Ge3TeSe2 (P3m1, #156) by G0W0 with spin-orbit coupling → calculated band gap 0.59 eV
cubic IrP3(100) covered by tetragonal BaZrN2(001) by r²SCAN+rVV10 → work of separation 1.00 J/m², shortest distance across 3.26 Å, interface dipole -3.58 eV
CeCd (P4/mmm, #123) by DFT (r2SCAN) → log moment slope with log volume 0.38, hydrostatic bulk modulus 44.0 GPa
PdPbI6 (R-3m, #166), +0.75% biaxial strain in the (0001) plane by DFT-PBEsol (remark: doubtful: the average over energy may be far from the value at the Fermi level itself, and can even change the other way) → density of states within about 0.2 eV of the Fermi level 0.442 states/eV per atom
CuNiPt2O6 (Cmmm) by r²SCAN+U → nearest neighbours (Ni–O) 1.83 Å, nearest neighbours (Pt–O) 2.00 Å, nearest neighbours (Cu–O) 2.08 Å
SbOBr (P4/nmm, #129), +1.5% biaxial strain in the (001) plane by vdW-DF-cx (remark: doubtful: it relaxed to a cell whose proportions differ from the given one's by over 8%) → hole mass (harmonic mean over directions) 0.763 m_e, energy relative to the unstrained cell 4.085 meV/atom, mean in-plane stress, positive in tension 2.161 GPa
CoNi3H6 (P1, #1) by DFT (r2SCAN) → volume 6.3 Å³ per atom
KPbPmBr6 (P-31c, #163) by r²SCAN+rVV10 shifted to the HSE06 gap → refractive index at 589 nm (across c) 1.95, refractive index at 589 nm (along c) 1.90
ZrFe3B2 (P6/mmm) by hybrid DFT (HSE06) → density of states within about 0.4 eV of the Fermi level 0.408 states/eV per atom, spin polarisation near the Fermi level 12.83 %, largest spin moment on one atom 2.699 μB
RuRh2Pd (R-3m, #166), recoil-free γ-ray resonance absorption by ruthenium-99 by DFT (r2SCAN) → isomer shift against Ru metal (Ru) 0.00 mm/s, quadrupole coupling (Ru) 0.14 mm/s, field gradient Vzz (Ru) 1.78 ×10²¹ V/m², field gradient's asymmetry (Ru) 0.00
Ca2BiInO6 (P2_1/c, #14) by hybrid DFT (HSE06) → electronic permittivity 4.29, refractive index 2.07, birefringence 0.021, reflectance below the gap 0.122, electronic polarisability 16.5 Å³ per formula unit
Pt5Ag3 (C2/m, #12) by DFT (r2SCAN) → mean Bader charge (Pt) -0.12 e, mean Bader charge (Ag) 0.20 e